Simulation summary

At the r²SCAN and r²SCAN+rVV10 level, SrCaMgSbP (Cmc21) shows an ε(0) of 14.2.
At the r2SCAN level, Zn₂Si₂As₃P (C2, monoclinic) shows an ε(0) of 12.3.
At the r2SCAN level, AgLuFr₂Br₆ (Fm-3m, cubic) (-1.5% uniaxial strain along [110]) shows an ε(0) of 8.9.
According to PBEsol+U, spinel Cr₂ZnS₄ (Fd-3m, cubic) has an ε(0) of 11.5.
According to PBEsol, Zn3S2Se (P63mc) (at 2 GPa) has an ε(0) of 9.0.
According to r²SCAN and r²SCAN+rVV10, ordered Hg₀.₅Cd₀.₅S (Pna2₁, orthorhombic) has an ε(0) of 13.2.
At the r2SCAN level, CdCu₂SiSe₂S₂ (C2, monoclinic) shows an ε(0) of 10.3.
According to PBEsol, AlGaIn₃P₅ (Cm, monoclinic) (remark: doubtful) has an ε(0) of 13.1.
According to r²SCAN and r²SCAN+rVV10, Rb₂GeS₃ (C2/m, monoclinic) has an ε(0) of 6.8.
At the PBEsol level, YLaO₂Te (I4mm, tetragonal) shows an ε(0) of 22.0.
According to PBEsol, MgSrBaP₂ (Cm, monoclinic) (remark: doubtful) has an ε(0) of 16.5.
At the r²SCAN+U and HSE06 level, Sr2Fe2O5 (Ima2) shows an ε(0) of 18.4.
According to r²SCAN and HSE06, Gd2Te4O11 (C2/c) has an ε(0) of 21.7.
According to PBEsol, Al₃Ga₂P₃As₂ (R3m, rhombohedral) (+0.5% biaxial strain in the (0001) plane) (remark: doubtful) has an ε(0) of 12.1.
At the r2SCAN level, SmZrF7 (P21) shows an ε(0) of 7.4.
At the r2SCAN level, Ca2CuZn2As3 (P63/mmc) shows an ε(0) of 19.1.
At the r2SCAN level, AlGa₅P₆ (Pmm2, orthorhombic) shows an ε(0) of 11.1.
At the PBEsol level, AgF₂H (R-3m, rhombohedral) (-1% biaxial strain in the (0001) plane) shows an ε(0) of 7.2.
According to r2SCAN, Pt₂BaS₃ (P4₁2₁2, tetragonal) has an ε(0) of 15.8.
According to r2SCAN, PtSr₈Si₂O₁₄ (C2, monoclinic) has an ε(0) of 15.9.
According to r2SCAN, WLa₂O₆ (Pmn2₁, orthorhombic) (-2.25% biaxial strain in the (001) plane, other dimensions held) has an ε(0) of 19.9.
At the r2SCAN level, ScFr₃F₆ (I4/m, tetragonal) (on the lattice of Fr3LuF6) shows an ε(0) of 11.9.
According to r2SCAN, NaNO₂ (Imm2, orthorhombic) has an ε(0) of 4.5. When NaNO2 (Imm2) is measured, the static permittivity is 8 (single crystal, 300 K, largest value).
At the r²SCAN and r²SCAN+rVV10 level, ordered In₀.₈₇₅Al₀.₁₂₅Sb (F-43m, cubic) shows an ε(0) of 16.3.
According to PBEsol, pyrite-type SiO₂ (at 1.5 GPa) has an ε(0) of 14.8. Experiment gives SiO2 (phase not stated) at ambient pressure a static permittivity of 3.9.
At the r²SCAN and r²SCAN+rVV10 level, Ca₂SrBaSe₄ (P2/m, monoclinic) shows an ε(0) of 11.2.
At the PBEsol level, GaCa₂SbO₆ (C2/m, monoclinic) shows an ε(0) of 27.3.
According to r2SCAN, CdKSbBrCl₅ (P1, triclinic) has an ε(0) of 12.2.
At the PBEsol level, LiCsO (P4/nmm, tetragonal) shows an ε(0) of 13.5.
At the r2SCAN level, ordered Cs₀.₇₅Rb₀.₂₅Cl (Cmmm, orthorhombic) shows an ε(0) of 5.4.
According to SG4, NaLi2IrH6 (P-3m1) has an ε(0) of 7.6.
At the r2SCAN level, AgAlO2 (P63/mmc) (+1.5% biaxial strain in the (11-20) plane, other dimensions held) shows an ε(0) of 10.2.